Computed values

When xenotime YPO4 in I41/amd is calculated with r²SCAN+D4, the conventional cell volume is 285.1 Å³, the number of atoms in the cell is 24 and the volume per atom is 11.88 Å³.
When monoclinic PtPd<sub>3</sub>Ge<sub>2</sub>Si<sub>2</sub> in Pm is calculated with r²SCAN, the conventional cell volume (Z = 1) is 124.6 Å³.
We ran PET-OMAD-S (machine-learned potential) on hexagonal Nb<sub>4</sub>B<sub>7</sub>C in P-6m2 and found that its conventional cell volume is 114.4 Å³ and its number of atoms in the cell is 12.
When tetragonal Sr<sub>3</sub>Al<sub>2</sub>Se<sub>6</sub> in I4/mmm is calculated with vdW-DF-cx, the conventional cell volume is 593.1 Å³ and the number of formula units Z is 2.
We ran GGA-PBEsol on rhombohedral YNiZn<sub>4</sub> in R3m and found that its conventional cell volume (hexagonal axes, Z = 3) is 275.2 Å³ and its volume per atom is 15.29 Å³.
We ran r²SCAN+rVV10 on tetragonal CaRhNiGa<sub>2</sub> in I-4m2 and found that its conventional cell volume is 170.9 Å³ and its number of formula units Z is 2.
We ran r²SCAN on tetragonal Mg<sub>4</sub>P<sub>2</sub>O in I4/mmm and found that its conventional cell volume (Z = 2) is 216.8 Å³.
When tetragonal GaAl<sub>2</sub>Sb<sub>3</sub> in I-4m2 is calculated with r²SCAN, the conventional cell volume (12 atoms) is 352.1 Å³.
We ran DFT-LDA on Cd3SnSe4 in I-42m and found that its conventional cell volume (Z = 2) is 473.3 Å³ and its volume per atom is 29.58 Å³.
We ran GGA-PBEsol on AlB2As3 in I-4m2 and found that its conventional cell volume is 196.5 Å³ and its number of atoms in the cell is 12.
When orthorhombic Fr<sub>2</sub>Nd<sub>2</sub>MgCdPo<sub>6</sub> in Amm2 is calculated with r²SCANh, the conventional cell volume is 1033 Å³ and the number of atoms in the cell is 24.
We ran r²SCAN on rhombohedral NaCaI<sub>3</sub> in R-3 and found that its conventional cell volume (hexagonal axes) is 1190 Å³ and its number of atoms in the cell is 30.
When Cd2Mg3ZnTe6 in P1 is calculated with HSE, the conventional cell volume (Z = 1) is 401.2 Å³ and the volume per atom is 33.43 Å³.
We ran GGA-PBEsol on monoclinic CsI<sub>2</sub> in C2/m and found that its conventional cell volume is 648.8 Å³ and its number of formula units Z is 4.
We ran BLYP on trigonal PbHg<sub>2</sub>Te<sub>3</sub> in P-3m1 and found that its conventional cell volume is 196.6 Å³ and its number of formula units Z is 1.
We ran MACE-MPA-0 (machine-learned potential) on rhombohedral NaInSe<sub>2</sub> in R-3m and found that its conventional cell volume (hexagonal axes) is 295.9 Å³ and its number of atoms in the cell is 12.